First-principles data

YPd2Si (space group Pnma) was studied in r²SCAN, where its stiffness matrix element C11 equals 189 GPa, its stiffness matrix element C12 equals 111 GPa, its stiffness matrix element C13 equals 101 GPa, its stiffness matrix element C22 equals 238 GPa, its stiffness matrix element C23 equals 93.0 GPa and its stiffness matrix element C33 equals 193 GPa.